First-principles data

Formula; Symmetry; System; Theory; Result
GaAs; -; Ta atom occupying a Ga lattice site; DD-RSH-CAM; "zero-phonon line (ZPL) for electron capture at q = +1 0.91 eV; Franck-Condon shift dFC for capture of an electron by a center of charge +1 0.12 eV; average vibrational quantum for electron capture by a centre of charge +1 27 meV; lower limit on the Huang–Rhys factor for electron capture by a center of charge +1 4.4; classical energy barrier to non-radiative electron capture by the defect in charge state +1 1.35 eV; emission peak energy for radiative electron capture in charge state +1 0.80 eV"
Rb₂NaCuBr₅; Cmc2₁, no. 36; -; r²SCAN+U+rVV10; Curie-Weiss temperature θCW 29 K